SrCuGa (P6₃/mmc) by PBEsol (remark: without LO-TO splitting) -> highest zone-center phonon 182 cm⁻¹
rhodonite (CaMn₄Si₅O₁₅) by r2SCAN+U (remark: without LO-TO splitting) -> highest zone-center phonon 1100 cm⁻¹
Ca₂(O₂)F₅ (Cmmm) by r²SCAN (remark: has imaginary modes; without LO-TO splitting) -> highest zone-center phonon 1726 cm⁻¹
tetragonal lead tin fluoride by r2SCAN+rVV10 (remark: has imaginary modes; without LO-TO splitting) -> highest zone-center phonon 438 cm⁻¹